Ta2NiBr12 (space group #2) was studied in rVV10, where its unit-cell volume (Z = 1) equals 424.7 Å³ and its volume per atom equals 28.31 Å³.